DFT results

Q: What does PBEsol give for InAlAsSb (R3m)?
A: The conventional cell volume (hexagonal axes) is 273.9 Å³, the number of atoms in the cell is 12 and the volume per atom is 22.82 Å³.

Task: estimate the r2SCAN result for InSbSnS (R3m).
Answer: cell volume V (hexagonal axes, 12 atoms) 370.6 Å³

Task: estimate the MACE-MPA-0 (machine-learned potential) result for AgGaTe2 (I-42d).
Answer: cell volume 508.4 Å³ and number of formula units Z 4

Task: estimate the r2SCAN result for ytterbium palladium germanide (Yb3Pd4Ge4) (Immm).
Answer: unit cell volume 407.7 Å³ and number of formula units Z 2

Q: What does MS2 give for austenite (Fe)?
A: The unit cell volume (4 atoms) is 47.50 Å³.

Q: What does MACE-MPA-0 (machine-learned potential) give for Ti2CSn (Ama2)?
A: The volume of the conventional unit cell is 298.7 Å³, the number of formula units Z is 4 and the volume per atom is 18.67 Å³.

Q: What does HISS give for IrNiSn4 (P4/mmm)?
A: The unit cell volume (6 atoms) is 120.8 Å³.

Q: What does HSE06 give for YAuOSe (P4/nmm)?
A: The volume of the unit cell is 145.6 Å³, the number of atoms in the cell is 8 and the volume per atom is 18.20 Å³.

Q: What does LDA give for nickel platinum fluoride (NiPtF6) (R-3)?
A: The unit cell volume (hexagonal axes, Z = 3) is 258.7 Å³.

Task: estimate the PBEsol result for intermetallic Ni2CuSn4 (R-3m).
Answer: cell volume (hexagonal axes, 21 atoms) 385.7 Å³

Task: estimate the PET-OMAD-S (machine-learned potential) result for Si2GeC (P-4m2).
Answer: conventional cell volume (Z = 1) 59.90 Å³

Task: estimate the PBEsol result for HfTiIr2Ni4Ge4 (I4mm).
Answer: cell volume (24 atoms) 328.7 Å³ and volume per atom 13.70 Å³

Task: estimate the HSE06 result for HfV3Si2C2 (P3m1).
Answer: volume of the unit cell (Z = 1) 96.13 Å³

Q: What does PBEsol+D3(BJ) give for cesium indium arsenide (Cs2InAs) (Amm2)?
A: The volume of the conventional unit cell is 313.8 Å³, the number of formula units Z is 2 and the volume per atom is 39.22 Å³.

Task: estimate the PET-OMAD-S (machine-learned potential) result for GaAlSb2 (Ima2).
Answer: volume of the unit cell 922.6 Å³, number of formula units Z 8 and volume per atom 28.83 Å³

Task: estimate the r2SCAN result for AgAu4I4Cl (I212121).
Answer: volume of the unit cell (Z = 4) 1510 Å³